{"compound": "monoclinic K2Tb2ZrS6", "space_group": "C2/m", "method": "r2SCAN+rVV10 shifted to the HSE06 gap", "long-wavelength index of refraction": 2.25, "high-frequency relative permittivity": 5.08, "RI at 589 nm": 2.40, "Δn(λ → ∞)": 0.184, "birefringence at 589 nm": 0.249, "Abbe's number": 10}
{"compound": "wurtz-stannite Cu2MnSiSe4", "method": "r2SCAN and HSE06", "maximum thickness-shear electromechanical coupling coefficient k² [%]": 0.4, "maximum clamped-film piezoelectric constant e31,f [C/m²]": 0.18, "max. energy harvesting FoM [GPa]": 0.39}
{"compound": "tetragonal Ni4Pd13Sn3", "space_group": "P4mm", "method": "r2SCAN", "cell volume per atom [Å3/atom]": 15}
{"compound": "InP(100) [F-43m] with a MgGeAs2(001) [I-42d] overlayer", "method": "r2SCAN+rVV10 with HSE06 band edges", "remark": "not checked against measurements", "valence band offset Ev(film) − Ev(substrate) [eV]": 0.24, "conduction band offset Ec(film) − Ec(substrate) [eV]": 0.37}
{"compound": "rhombohedral TlLuSe2", "space_group": "R-3m", "method": "r2SCAN+rVV10", "mean Tl Bader volume [Å^3]": 29.9, "mean Lu Bader volume [Å^3]": 14.6, "mean Se Bader volume [Å^3]": 32.6}
{"compound": "tetragonal NiRh4ZnGa2", "space_group": "P4/mmm", "method": "r2SCAN", "hyperbolic window width [eV]": 0.00, "average interband ε₂ between 800 and 2500 nm": 32}
{"compound": "tetragonal ordered Zr0.75Ti0.25O2", "space_group": "I-42m", "system": "interstitial H atom", "method": "DD-RSH-CAM", "transition level ε(0/+) measured from the VBM [eV]": 4.23, "transition level ε(-/0) measured from the VBM [eV]": 5.26}
{"compound": "triclinic C10H10O2", "space_group": "P-1", "method": "r2SCAN+rVV10 shifted to the HSE06 gap", "calculated blueshift of the absorption onset from the bandgap [eV]": 0.03, "absorption threshold for vertical transitions at α = 10 μm⁻¹ [eV]": 3.15, "direct optical absorption coefficient α at λ = 589 nm [per μm]": 0.00, "ideal solar cell efficiency for a 0.5 μm thick absorber with direct absorption only [%]": 3.1}